First-principles data

Compound & Symmetry & Theory & Result \\
\hline
hexagonal BaInP & P63/mmc, #194 & PET-OMat-S (machine-learned potential) & unit cell volume (6 atoms) 184.1 Å³ \\
orthorhombic Au9CuAg2 & Cmmm, #65 & SevenNet-l3i5 (machine-learned potential) & volume of the conventional unit cell 423.2 Å³; number of formula units Z 2 \\
Al2SiO5 & Pm & DFT-r2SCAN & cell volume 690.6 Å³; number of formula units Z 8 \\
KSnAs & P63mc & rev-vdW-DF2 & unit cell volume (Z = 2) 194.6 Å³ \\
monoclinic Mg2Ge2NSb3 & C2, #5 & DFT-PBEsol & unit-cell volume 388.7 Å³; number of formula units Z 2; volume per atom 24.30 Å³ \\
orthorhombic WMo2ReSe8 & Pmm2, #25 & optB88-vdW & unit cell volume 256.1 Å³; number of atoms in the cell 12 \\
monoclinic C4H10N12O8 & C2/c, #15 & r2SCAN+D3(BJ) & unit cell volume (Z = 4) 1336 Å³ \\
trigonal TiSiC2 & P3m1, #156 & SevenNet-l3i5 (machine-learned potential) & cell volume V (8 atoms) 93.31 Å³ \\